Within DFT-LDA, LiScSe2 (R-3m) is found to have a hole mass (harmonic mean over directions) of 0.373 m_e.
BiCrCl6 (C2) was studied in MGGAC, where its hole mass (harmonic mean over directions) equals 2.801 m_e and its largest spin moment on one atom equals 2.922 μB.
Within r2SCAN meta-GGA, face-centered cubic Ar (at 1.5 GPa) is found to have a hole mass (harmonic mean over directions) of 2.194 m_e.
Within N12, MgZn5Se6 (Pmm2) is found to have a hole mass (harmonic mean over directions) of 0.292 m_e.
kesterite Cu2ZnSiS4 (I-4) (on the lattice of Cu2ZnGeS4) was studied in r2SCAN+D3(BJ), where its hole mass (harmonic mean over directions) equals 1.112 m_e.
Within r2SCAN meta-GGA, Cs4Ag2PAs (Amm2) (+0.8% biaxial strain in the (100) plane) is found to have a hole mass (harmonic mean over directions) of 1.225 m_e, an energy relative to the unstrained cell of 0.415 meV/atom and a mean in-plane stress, positive in tension of 0.259 GPa.
ZnGa2SnO6 (P-3m1) was studied in HLE17 (remark: doubtful), where its hole mass (harmonic mean over directions) equals 2.356 m_e.
CsLiHgTe2 (I-4m2) was studied in DFT-LDA, where its hole mass (harmonic mean over directions) equals 0.203 m_e, its shear modulus (Hill average) equals 13.81 GPa, its Young's modulus (Hill average) equals 35.01 GPa, its elastic constant C11 equals 51.74 GPa and its elastic constant C12 equals 10.88 GPa.
Within r2SCAN meta-GGA, Na3PO4 (I-42m) (remark: doubtful) is found to have a hole mass (harmonic mean over directions) of 7.671 m_e.
Within BLYP, AuPbAsO4 (P-1) (remark: doubtful) is found to have a hole mass (harmonic mean over directions) of 1.566 m_e.
Within r2SCAN+D3(BJ), YBrClI (P-1) is found to have a hole mass (harmonic mean over directions) of 3.669 m_e.
CsKTeSe (P3m1) was studied in DFT (PBEsol), where its hole mass (harmonic mean over directions) equals 1.545 m_e, its shear modulus (Hill average) equals 6.31 GPa, its Young's modulus (Hill average) equals 16.41 GPa, its elastic constant C11 equals 25.36 GPa, its elastic constant C12 equals 13.87 GPa and its elastic constant C13 equals 9.37 GPa.
ScAlF6 (Fm-3m) was studied in HSE06 hybrid DFT (remark: doubtful), where its hole mass (harmonic mean over directions) equals 2.888 m_e.
TiMnO4 (P2_1/c) (+2% biaxial strain in the (001) plane, other dimensions held) was studied in r2SCAN meta-GGA, where its hole mass (harmonic mean over directions) equals 2.334 m_e, its largest spin moment on one atom equals 2.786 μB, its energy relative to the unstrained cell equals 11.99 meV/atom and its mean in-plane stress, positive in tension equals 9.873 GPa.
LiGaSbH (P3m1) was studied in vdW-DF2, where its hole mass (harmonic mean over directions) equals 0.104 m_e.